ScIr32In15B32 (space group C2/m, #12)
functional: r2SCAN meta-GGA
volume of the conventional unit cell (Z = 2): 2016 Å³

In3TeI7 (space group P3m1, #156)
functional: r2SCAN+rVV10
volume of the conventional unit cell: 412.3 Å³
number of atoms in the cell: 11

Fe4GaB4 (space group Immm)
functional: r2SCAN meta-GGA
cell volume V (18 atoms): 156.2 Å³

cubic double perovskite Sr2MnTeO6
functional: PET-OMat-S (machine-learned potential)
remark: not the ground state
volume of the conventional unit cell (40 atoms): 541.4 Å³

Ca3Al2Ge2 (space group Immm, #71)
functional: r2SCAN meta-GGA
unit-cell volume: 347.3 Å³
number of formula units Z: 2

NiWF6 (space group R-3, #148)
functional: HSEsol
conventional cell volume (hexagonal axes): 309.3 Å³
number of formula units Z: 3

SnSb3 (space group R-3m, #166)
functional: DFT (PBEsol)
conventional cell volume (hexagonal axes, 24 atoms): 690.3 Å³
volume per atom: 28.76 Å³

IrAsO4 (space group C2/c)
functional: BEEF-vdW
volume of the unit cell (Z = 4): 298.4 Å³
volume per atom: 12.43 Å³

O3-NaRhO2
functional: PET-OMAD-S (machine-learned potential)
volume of the unit cell (hexagonal axes): 128.9 Å³
number of atoms in the cell: 12
volume per atom: 10.74 Å³

ScRh2Sn (space group Fm-3m, #225)
functional: r2SCAN meta-GGA
cell volume (Z = 4): 263.0 Å³

CaLa2SnN (space group P4/mmm, #123)
functional: PET-MAD-S 1.6 (machine-learned potential)
volume of the conventional unit cell (Z = 1): 127.6 Å³

Cs2CuCl4 (space group Pnma, #62)
functional: DFT (PBEsol)
volume of the unit cell (Z = 4): 888.7 Å³

Zr6ScGa2O3 (space group C2/m)
functional: MACE-MPA-0 (machine-learned potential)
unit cell volume: 402.2 Å³
number of formula units Z: 2

C21H16N2 (space group P-1)
functional: r2SCAN+rVV10
volume of the conventional unit cell (78 atoms): 731.6 Å³
volume per atom: 9.380 Å³

BaOsGa3 (space group Pm-3m)
functional: DFT (PBEsol)
conventional cell volume (5 atoms): 112.0 Å³

SrLa2AlC (space group P4/mmm, #123)
functional: HSE06 hybrid DFT
cell volume V: 145.2 Å³
number of atoms in the cell: 5
volume per atom: 29.04 Å³

Bi4GeSe7 (space group P-3m1, #164)
functional: r2SCAN+rVV10
conventional cell volume: 334.6 Å³
number of atoms in the cell: 12

Rb (space group Im-3m, #229)
functional: LAK
cell volume V (2 atoms): 180.4 Å³

Rb3Rh9In3Sn8 (space group P-6m2)
functional: r2SCAN+rVV10
unit cell volume: 576.1 Å³
number of atoms in the cell: 23
volume per atom: 25.05 Å³

Na2LaRuO6 (space group Fm-3m)
functional: DFT (PBEsol)
unit-cell volume: 589.8 Å³
number of formula units Z: 4

KNaCeF6 (space group P-3)
functional: r2SCAN meta-GGA
unit cell volume (18 atoms): 257.0 Å³
volume per atom: 14.28 Å³

La2CoMnO6 (space group C2/m, #12)
functional: DFT (PBE)
unit cell volume (20 atoms): 237.0 Å³
volume per atom: 11.85 Å³

Rb2LiIrBr6 (space group P-3m1, #164)
functional: PET-OMat-S (machine-learned potential)
cell volume V: 325.8 Å³
number of atoms in the cell: 10

SrIn5 (space group F-43m, #216)
functional: PET-OMAD-S (machine-learned potential)
volume of the unit cell (Z = 4): 660.6 Å³